Computed values

NaFeI4 [#82]; r²SCAN + SOC; magnetic anisotropy constant 0.40 MJ/m³; magnetic anisotropy energy 0.63 meV per magnetic atom
MoPt9In2 [#123]; r²SCAN + SOC; magnetic anisotropy constant 0.31 MJ/m³; magnetic anisotropy energy 0.37 meV per magnetic atom
NbCoPt6 [#12]; r²SCAN + SOC; magnetic anisotropy constant 2.45 MJ/m³; magnetic anisotropy energy 1.9 meV per magnetic atom; magnetic anisotropy field 25 T; magnetic hardness parameter 7.25; bound on the energy product 12 kJ/m³; spin magnetisation 0.24 T
Ni4IrPt4 [#139]; r²SCAN + SOC; magnetic anisotropy constant 9.48 MJ/m³; magnetic anisotropy energy 1.4 meV per magnetic atom; magnetic anisotropy field 39 T; magnetic hardness parameter 5.63; bound on the energy product 75 kJ/m³; spin magnetisation 0.61 T
TiCoRhCu [#47]; r²SCAN + SOC; magnetic anisotropy constant 0.11 MJ/m³; magnetic anisotropy energy 0.036 meV per magnetic atom; spin magnetisation 0.19 T
Rb2MnSnCl6 [#225]; r²SCAN + SOC; magnetic anisotropy constant -0.012 MJ/m³; magnetic anisotropy energy -0.022 meV per magnetic atom
Mn2Pd8Zn [#12]; r²SCAN + SOC; magnetic anisotropy constant 0.13 MJ/m³; magnetic anisotropy energy 0.064 meV per magnetic atom
NiPdAu [P4/nmm]; r²SCAN + SOC; magnetic anisotropy constant -0.61 MJ/m³; magnetic anisotropy energy -0.17 meV per magnetic atom; spin magnetisation 0.26 T